{"compound": "NbW2MoB4", "space_group": "Amm2", "method": "r2SCAN meta-GGA", "average Nb Bader charge [e]": 1.26, "average W Bader charge [e]": 0.71, "average Mo Bader charge [e]": 0.72, "average B Bader charge [e]": -0.85}
{"compound": "CsCu2I3", "space_group": "Cmcm", "method": "r2SCAN+rVV10 shifted to the HSE06 gap", "long-wavelength refractive index": 2.07, "high-frequency relative permittivity": 4.26, "589 nm refractive index": 2.14, "long-wavelength refractive-index anisotropy": 0.031, "optical anisotropy Δn (589 nm)": 0.032, "constringence": 20}